Calculated properties

We ran r²SCAN+rVV10 on Cs₃Sr₂Te₆U [C2/m] and found that its rms displacement at 298 K (U, a) is 0.100 Å, its rms displacement at 298 K (U, b) is 0.098 Å, its rms displacement at 298 K (U, c) is 0.107 Å, its rms displacement at 298 K (Te, a) is 0.124 Å, its rms displacement at 298 K (Te, b) is 0.123 Å and its rms displacement at 298 K (Te, c) is 0.124 Å.
When Ba3GaS4Br [Pnma] is calculated with r²SCAN+rVV10, the rms displacement at 298 K (S, a) is 0.122 Å, the rms displacement at 298 K (S, b) is 0.116 Å, the rms displacement at 298 K (S, c) is 0.122 Å, the rms displacement at 298 K (Br, a) is 0.110 Å, the rms displacement at 298 K (Br, b) is 0.127 Å and the rms displacement at 298 K (Br, c) is 0.123 Å.
When Ba₃HfO₉Sn₂ [P3̄m1] is calculated with r²SCAN, the rms displacement at 298 K (Ba, c) is 0.075 Å, the rms displacement at 298 K (Ba, perpendicular to c) is 0.075 Å, the rms displacement at 298 K (Hf, c) is 0.052 Å, the rms displacement at 298 K (Hf, perpendicular to c) is 0.052 Å, the rms displacement at 298 K (Sn, c) is 0.050 Å and the rms displacement at 298 K (Sn, perpendicular to c) is 0.050 Å.
We ran r²SCAN on CuFO₃Sb [P1̄] and found that its rms displacement at 298 K (Cu, a) is 0.100 Å, its rms displacement at 298 K (Cu, b) is 0.087 Å, its rms displacement at 298 K (Cu, c) is 0.069 Å, its rms displacement at 298 K (Sb, a) is 0.067 Å, its rms displacement at 298 K (Sb, b) is 0.073 Å and its rms displacement at 298 K (Sb, c) is 0.061 Å.
We ran r²SCAN+rVV10 on BaFSe [C2/m] and found that its rms displacement at 298 K (F, a) is 0.117 Å, its rms displacement at 298 K (F, b) is 0.116 Å and its rms displacement at 298 K (F, c) is 0.127 Å.
We ran r²SCAN+U on CoIrO₆Pt [P3̄1c] and found that its rms displacement at 298 K (O, c) is 0.081 Å and its rms displacement at 298 K (O, perpendicular to c) is 0.074 Å.
When Ga₂Sb₄Sr₃ [C2/c] is calculated with r²SCAN+rVV10, the rms displacement at 298 K (Sb, a) is 0.107 Å, the rms displacement at 298 K (Sb, b) is 0.098 Å and the rms displacement at 298 K (Sb, c) is 0.120 Å.
We ran r²SCAN on ordered Mg₀.₅Zn₀.₅F₂ [Pnc2] and found that its rms displacement at 298 K (Mg, a) is 0.078 Å, its rms displacement at 298 K (Mg, b) is 0.082 Å, its rms displacement at 298 K (Mg, c) is 0.081 Å, its rms displacement at 298 K (Zn, a) is 0.078 Å, its rms displacement at 298 K (Zn, b) is 0.084 Å and its rms displacement at 298 K (Zn, c) is 0.082 Å.
We ran r²SCAN on Nb2C [P-3m1] and found that its rms displacement at 298 K (Nb, c) is 0.051 Å, its rms displacement at 298 K (Nb, perpendicular to c) is 0.054 Å, its rms displacement at 298 K (C, c) is 0.064 Å and its rms displacement at 298 K (C, perpendicular to c) is 0.060 Å.
When Nb₂PS₁₀ [P2₁2₁2] is calculated with r²SCAN+rVV10, the rms displacement at 298 K (Nb, a) is 0.082 Å, the rms displacement at 298 K (Nb, b) is 0.107 Å, the rms displacement at 298 K (Nb, c) is 0.123 Å, the rms displacement at 298 K (P, a) is 0.100 Å, the rms displacement at 298 K (P, b) is 0.129 Å and the rms displacement at 298 K (P, c) is 0.126 Å.
When Ba₃O₁₄P₂TeZn₃ [P321] is calculated with r²SCAN, the rms displacement at 298 K (Te, c) is 0.067 Å, the rms displacement at 298 K (Te, perpendicular to c) is 0.084 Å, the rms displacement at 298 K (O, c) is 0.102 Å and the rms displacement at 298 K (O, perpendicular to c) is 0.113 Å.
When Ba₂BiPZn [P2₁/m] is calculated with r²SCAN+rVV10, the rms displacement at 298 K (Ba, a) is 0.133 Å, the rms displacement at 298 K (Ba, b) is 0.107 Å, the rms displacement at 298 K (Ba, c) is 0.113 Å, the rms displacement at 298 K (Zn, a) is 0.115 Å, the rms displacement at 298 K (Zn, b) is 0.123 Å and the rms displacement at 298 K (Zn, c) is 0.130 Å.
We ran r²SCAN on Ni₇PdSi₈ [P1̄] and found that its rms displacement at 298 K (Si, a) is 0.072 Å, its rms displacement at 298 K (Si, b) is 0.072 Å and its rms displacement at 298 K (Si, c) is 0.070 Å.
When C2H12ClNNa2O8P2 [P21/m] is calculated with r²SCAN+rVV10, the rms displacement at 298 K (P, a) is 0.099 Å, the rms displacement at 298 K (P, b) is 0.107 Å, the rms displacement at 298 K (P, c) is 0.105 Å, the rms displacement at 298 K (O, a) is 0.128 Å, the rms displacement at 298 K (O, b) is 0.142 Å and the rms displacement at 298 K (O, c) is 0.129 Å.
When C₄NiSc₃ [Immm] is calculated with r²SCAN, the rms displacement at 298 K (Sc, a) is 0.058 Å, the rms displacement at 298 K (Sc, b) is 0.055 Å, the rms displacement at 298 K (Sc, c) is 0.059 Å, the rms displacement at 298 K (Ni, a) is 0.063 Å, the rms displacement at 298 K (Ni, b) is 0.054 Å and the rms displacement at 298 K (Ni, c) is 0.055 Å.
When AgCu₂Se₄V [P4̄2m] is calculated with r²SCAN, the rms displacement at 298 K (Se, c) is 0.118 Å and the rms displacement at 298 K (Se, perpendicular to c) is 0.112 Å.